Task: estimate the r²SCAN result for BeAl4P4Se (Pmn21).
Answer: cell volume V (Z = 2) 398.8 Å³ and volume per atom 19.94 Å³

Task: estimate the r²SCAN result for RbAgTa2O6 (R3m).
Answer: unit-cell volume (hexagonal axes) 383.7 Å³ and number of formula units Z 3

Q: What does r2SCAN+rVV10 give for zinc-blende Ge0.5Si0.5?
A: The unit cell volume is 169.3 Å³ and the number of atoms in the cell is 8.

Task: estimate the rVV10 result for YSI (Pmmn).
Answer: volume of the conventional unit cell 204.0 Å³ and number of formula units Z 2

Task: estimate the r2SCAN+SOC result for C54 RuAl2.
Answer: volume of the conventional unit cell 329.9 Å³ and number of atoms in the cell 24

Q: What does r²SCAN give for Heusler ScPd2Al (Fm-3m)?
A: The volume of the conventional unit cell is 255.2 Å³, the number of atoms in the cell is 16 and the volume per atom is 15.95 Å³.

Task: estimate the WC result for AuSi (P63/mmc).
Answer: unit cell volume (4 atoms) 71.80 Å³

Q: What does GGA-PBEsol give for Sc3Zr2Co2 (C2/m)?
A: The conventional cell volume (Z = 2) is 262.3 Å³ and the volume per atom is 18.74 Å³.

Q: What does HSE06 give for ordered ZnTe0.2Se0.8 (I-4m2)?
A: The cell volume V is 486.2 Å³ and the number of atoms in the cell is 20.

Q: What does HSE06 give for Sc3Zn4SnSi (P-6)?
A: The volume of the unit cell (9 atoms) is 161.6 Å³.

Task: estimate the r²SCAN result for Nb3Sb (Pm-3n).
Answer: conventional cell volume 147.0 Å³, number of atoms in the cell 8 and volume per atom 18.38 Å³

Task: estimate the GGA-PBEsol result for TiPdGe (Pnma).
Answer: cell volume (Z = 4) 182.1 Å³

Q: What does r²SCAN give for SrThN2 (R-3m)?
A: The volume of the conventional unit cell (hexagonal axes) is 219.5 Å³ and the number of formula units Z is 3.

Task: estimate the r²SCAN result for MgScReN4 (Imma).
Answer: unit cell volume 327.9 Å³, number of atoms in the cell 28 and volume per atom 11.71 Å³

Task: estimate the r2SCAN+U result for Cs2NiFeO4 (P21/c).
Answer: cell volume V (32 atoms) 580.5 Å³ and volume per atom 18.14 Å³

Q: What does HSE06 give for barium carbonate (BaCO3) (Ama2)?
A: The unit cell volume is 333.3 Å³ and the number of atoms in the cell is 20.

Task: estimate the PET-OMat-S (machine-learned potential) result for Al8N5P3 (P3m1).
Answer: unit cell volume 221.0 Å³ and number of atoms in the cell 16

Q: What does SevenNet-0 (machine-learned potential) give for AlSc2InN4 (P4/mmm)?
A: The unit cell volume is 90.41 Å³ and the number of formula units Z is 1.

Q: What does r2SCAN+rVV10 give for Si2O3Se (Ima2)?
A: The cell volume (Z = 4) is 440.6 Å³.

Q: What does PET-OMAD-S (machine-learned potential) give for Nb4W5 (P-3m1)?
A: The cell volume V (Z = 1) is 148.1 Å³ and the volume per atom is 16.45 Å³.

Q: What does r²SCAN give for Lu4Os7Ge6 (Im-3m)?
A: The unit cell volume is 561.7 Å³ and the number of atoms in the cell is 34.

Q: What does GGA-PBE give for ordered Hf0.5Zr0.5SiO4 (C2/m)?
A: The volume of the conventional unit cell is 250.8 Å³ and the number of atoms in the cell is 24.

Task: estimate the revTPSS result for NbGeAs (P4/nmm).
Answer: unit cell volume (Z = 2) 100.2 Å³ and volume per atom 16.70 Å³

Q: What does rev-vdW-DF2 give for PdHBr6 (C2/m)?
A: The volume of the conventional unit cell is 415.4 Å³ and the number of formula units Z is 2.

Q: What does r²SCAN give for ThGe (P63/mmc)?
A: The cell volume V (Z = 18) is 1024 Å³.

Task: estimate the r²SCAN result for ZnSnN2 (R-3m).
Answer: unit cell volume (hexagonal axes) 134.8 Å³ and number of atoms in the cell 12

Task: estimate the r2SCAN+rVV10 result for LiNi2Cu9 (P-3m1).
Answer: unit cell volume 133.2 Å³ and number of atoms in the cell 12

Task: estimate the LDA result for MgCN2 (P63/mmc).
Answer: unit cell volume (8 atoms) 83.47 Å³ and volume per atom 10.43 Å³

Q: What does r2SCAN0 give for cotunnite-type barium hydride?
A: The unit cell volume (Z = 4) is 222.1 Å³.

Q: What does GGA-PBEsol give for HfZrCN (P4/mmm)?
A: The unit cell volume (Z = 1) is 48.11 Å³.

Q: What does PBE+U give for Ba2CrSi2O8 (Pba2)?
A: The cell volume is 388.4 Å³ and the number of atoms in the cell is 26.

Task: estimate the PET-OMat-S (machine-learned potential) result for CaGa2 (Imma).
Answer: conventional cell volume 259.3 Å³ and number of atoms in the cell 12